With r2SCAN+rVV10, we obtain for glassy GeTe (atomic ratio Ge:Te = 28:72) (remark: a learned potential made the glass; its conductivities tend to be high) a κ_min (Cahill-Pohl, 300 K) of 0.24 W m-1 K-1, a high-T Cahill-Watson-Pohl minimum thermal conductivity of 0.25 W m-1 K-1, a longitudinal sound velocity vl of 2.26 km/s and a transverse sound velocity of 1.22 km/s.
Calculations on Zr3Si3N8 [R-3m] with RPA@r2SCAN yield a formation energy of -1.0 eV atom⁻¹.